At the r2SCAN meta-GGA level, Ce2AuP3 in Pnma shows a Fermi-level density of states g(E_F) in the presence of SOC of 0.38 per eV per atom. According to r2SCAN meta-GGA, Sc6GeSb2Se3 in C2/m has a Fermi-level density of states g(E_F) in the presence of SOC of 0.35 per eV per atom. According to r2SCAN meta-GGA, Mg2HgGe in Fm-3m has a Fermi-level density of states g(E_F) in the presence of SOC of 0.23 per eV per atom. At the r2SCAN meta-GGA level, BaMgAu4Zn2 in R-3m shows a Fermi-level density of states g(E_F) in the presence of SOC of 0.34 per eV per atom.